Computed values

We ran r²SCAN+rVV10 on tetragonal MgF2(110) on fluorite-type HgF2(100), lattice match 2 and found that its work of separation per unit area is 1.19 J/m2, its shortest film–substrate distance is 1.97 Å and its interfacial dipole energy is 0.746 eV. We ran r²SCAN+rVV10 on C2/c Nb2O5(100) on R-3c AlF3(0001) and found that its work of separation per unit area is 1.37 J/m2, its shortest film–substrate distance is 1.76 Å and its interfacial dipole energy is -1.85 eV. We ran r²SCAN+rVV10 on rhombohedral HgIn(11-20) on zinc-blende AlSb(111)B, lattice match 3 (remark: this method failed a lab check: work of separation) and found that its work of separation per unit area is 1.13 J/m2. When a Zr(0001) coating on Mo5Si3(101) (W5Si3 type) is calculated with r²SCAN+rVV10 (remark: this method failed its lab check), the interface separation energy is 4.38 J/m2, the min(W_sep, 2γ_metal) is 3.90 J/m2 and the Young's contact angle is 0 deg.